Simulation summary

[DFT (r2SCAN)] AgKO (I4/mmm): Pugh's ratio B/G = 2.39, longitudinal wave speed cL = 3.56 km/s, vt = 1.85 km/s, vm = 2.07 km/s, θD = 220 K, minimum lattice thermal conductivity = 0.51 W/m·K